[r2SCAN+SOC] SrAg₂Ge₂ in #139, p-type carriers (remark: The undoped crystal's own electrons and holes change the coefficient by 10 μV/K or more up to 10²⁰ per cm³ at 300 K, up to 10²¹ at 600 K and up to 10²¹ at 900 K, and the second set's often at heavier doping and lower temperature too. Those values hang on the overlap, and on giving electrons and holes the same relaxation time. r2SCAN can close a real gap): Seebeck coefficient at 900 K (doping 1e+18 per cm³) = 5 μV/K, Seebeck coefficient at 900 K (doping 1e+19 per cm³) = 5 μV/K, Seebeck coefficient at 900 K (doping 1e+20 per cm³) = 5 μV/K, Seebeck coefficient at 900 K (doping 1e+21 per cm³) = 5 μV/K
[HSE06+SOC] Sn3As4 in P-43m, electrons: Seebeck coefficient at 900 K (doping 1e+18 per cm³) = -585 μV/K, Seebeck coefficient at 900 K (doping 1e+19 per cm³) = -413 μV/K, Seebeck coefficient at 900 K (doping 1e+20 per cm³) = -230 μV/K, Seebeck coefficient at 900 K (doping 1e+21 per cm³) = -97 μV/K
[HSE06+SOC] Ba₂MgGa₂P₄ in #12, p-type carriers: Seebeck coefficient at 900 K (doping 1e+18 per cm³) = 227 μV/K, Seebeck coefficient at 900 K (doping 1e+19 per cm³) = 508 μV/K, Seebeck coefficient at 900 K (doping 1e+20 per cm³) = 325 μV/K, Seebeck coefficient at 900 K (doping 1e+21 per cm³) = 134 μV/K
[HSE06+SOC] BaH2SiP4O14 in P-1, holes (remark: The holes are so heavy that they may hop rather than move in bands, which the calculation assumes): Seebeck coefficient at 900 K (doping 1e+18 per cm³) = 834 μV/K, Seebeck coefficient at 900 K (doping 1e+19 per cm³) = 635 μV/K, Seebeck coefficient at 900 K (doping 1e+20 per cm³) = 437 μV/K, Seebeck coefficient at 900 K (doping 1e+21 per cm³) = 238 μV/K
[HSE06+SOC] CdGeN2 in Pna21, electrons: Seebeck coefficient at 900 K (doping 1e+18 per cm³) = -423 μV/K, Seebeck coefficient at 900 K (doping 1e+19 per cm³) = -232 μV/K, Seebeck coefficient at 900 K (doping 1e+20 per cm³) = -83 μV/K
[HSE06+SOC] SrAl₄O₇ in #31, p-type carriers (remark: The holes are so heavy that they may hop rather than move in bands, which the calculation assumes): Seebeck coefficient at 900 K (doping 1e+18 per cm³) = 843 μV/K, Seebeck coefficient at 900 K (doping 1e+19 per cm³) = 645 μV/K, Seebeck coefficient at 900 K (doping 1e+20 per cm³) = 446 μV/K, Seebeck coefficient at 900 K (doping 1e+21 per cm³) = 250 μV/K
[HSE06+SOC] Ba4MgSi2N6 in Fddd, holes: Seebeck coefficient at 900 K (doping 1e+18 per cm³) = 790 μV/K, Seebeck coefficient at 900 K (doping 1e+19 per cm³) = 591 μV/K, Seebeck coefficient at 900 K (doping 1e+20 per cm³) = 393 μV/K, Seebeck coefficient at 900 K (doping 1e+21 per cm³) = 192 μV/K
[r2SCAN+SOC] Zn₂InO₂(PO₄) in #15, p-type carriers: Seebeck coefficient at 900 K (doping 1e+18 per cm³) = 820 μV/K, Seebeck coefficient at 900 K (doping 1e+19 per cm³) = 622 μV/K, Seebeck coefficient at 900 K (doping 1e+20 per cm³) = 423 μV/K, Seebeck coefficient at 900 K (doping 1e+21 per cm³) = 226 μV/K